Computed values

Cs2KFeCl6 (Fm-3m) | r2SCAN+U+rVV10 | total spin moment 0.00 μB/formula unit
KBa7Ni9Ru3Zn4GeAs15 (Pmm2) | r²SCAN | total spin moment 0.62 μB/formula unit
Cu4GeSiO8 (I-4, No. 82) | GGA-PBE (remark: another spin order may be lower) | total spin moment 3.87 μB/formula unit
Ba2PdAl2 (R-3m, No. 166) | r²SCAN | total spin moment 0.00 μB/formula unit
NiPd2O3 (Pm, No. 6) | r2SCAN+U | total spin moment 0.15 μB/formula unit
TaMn4Al3 (P4/mmm, No. 123) | rSCAN (remark: another spin order may be lower) | total spin moment 9.42 μB/formula unit
LiGe3SbTe5 (R3m) | r2SCAN+rVV10 | total spin moment 0.00 μB/formula unit
UNI (P4/nmm, No. 129) | HSE | total spin moment 2.00 μB/formula unit
KMg2MoF8 (C2/m, No. 12) | r2SCAN+U | total spin moment 3.0 μB/formula unit
Ni11NbO8(BO3)4 (Pm, No. 6) | r2SCAN+U (remark: the magnetic order is undecided) | total spin moment 9.38 μB/formula unit
Sr7CaCo3Fe5O24 (Cm, No. 8) | r2SCAN+U | total spin moment 29.01 μB/formula unit
CoGa2S4 (I-4, No. 82) | r²SCAN (remark: other calculations of this phase find no net moment) | total spin moment 3.00 μB/formula unit
KGdPd6 (Fm-3m, No. 225) | r²SCAN (remark: the magnetic order is undecided) | total spin moment 0.00 μB/formula unit
Cs2FeSe2O6 (R-3m, No. 166) | OFR2 (remark: another spin order may be lower) | total spin moment 4.00 μB/formula unit
Nb6V3O11 (Cm, No. 8) | r2SCAN+U | total spin moment 0.00 μB/formula unit
LuHf2B6 (R-3m, No. 166) | r²SCAN | total spin moment 0.00 μB/formula unit
BaMn3O4 (R-3c, No. 167) | r²SCAN | total spin moment 0.00 μB/formula unit
Hf2Pd2Au (Cmcm, No. 63) | DFT-LDA | total spin moment 0.00 μB/formula unit
CaZnSn (F-43m, No. 216) | HSE | total spin moment 0.00 μB/formula unit
Sc2WN4 (Cmcm, No. 63) | r²SCAN | total spin moment 0.00 μB/formula unit
CsZnP (Cmcm, No. 63) | HSE | total spin moment 0.00 μB/formula unit
Er3Pd2Al3Ge (P-62m, No. 189) | GGA-PBE (remark: 4f moments left out) | total spin moment 0.00 μB/formula unit
BaP3 (P2_1/c, No. 14) | r²SCAN | total spin moment 0.00 μB/formula unit
Ta3Ir4Al2Sb3 (P4/mmm, No. 123) | r2SCAN+rVV10 | total spin moment 0.00 μB/formula unit